Calculated properties

Ta2BC (Cmcm, #63) / the Boltzmann equation for a metal (on r2SCAN's electron-phonon coupling, with PBEsol's spin-orbit correction) / electron MFP at room temperature (r²SCAN, incl. SOC correction if any) 4.6 nm / r2SCAN electron-phonon resistivity at room temperature, SOC-corrected where applicable 35.44 μΩ-cm / r2SCAN resistivity of a square wire of width 8 nm at room temperature, including any spin-orbit correction 41.4 μΩ-cm / electron transport relaxation time τ_tr at room temperature (Drude model, r2SCAN, incl. any SOC correction) 5.8 fs / ρ_max/ρ_min over crystal directions 1.40 / smallest principal value of the phonon-limited resistivity tensor at room temperature 30.24 μΩ-cm
Pt2Se3 (R-3m, #166) / the Boltzmann equation for a metal (on r2SCAN's electron-phonon coupling, with PBEsol's spin-orbit correction) (remark: relaxed again to a c axis 7% longer than its try's) / electron MFP at room temperature (r²SCAN, incl. SOC correction if any) 6.3 nm / r2SCAN electron-phonon resistivity at room temperature, SOC-corrected where applicable 60.72 μΩ-cm